We ran r2SCAN on Mg on the Al site complexed with Ge on the Al site in alpha-alumina and found that its E(d = 3.85 Å) − E(nearest pair) for q = 0 (lowest found) is 0.25 eV.
When N on O's site next to N on O's site in ZrSiO4 (I41/amd) is calculated with r2SCAN, the E(d = 4.93 Å) − E(nearest pair) for q = -2 (lowest found) is -0.11 eV.
We ran r2SCAN on Zn on the Ga site complexed with Si on the Ga site in wurtzite gallium nitride (P63mc, No. 186) and found that its E(d = 4.5 Å) − E(nearest pair) for q = 0 (lowest found) is 0.21 eV.
When Mo on the In site complexed with F on the O site in cubic indium oxide is calculated with r2SCAN, the E(d = 4.78 Å) − E(nearest pair) for q = +4 (lowest found) is -0.29 eV and the E(d = 4.98 Å) − E(nearest pair) for q = +4 (lowest found) is -0.36 eV.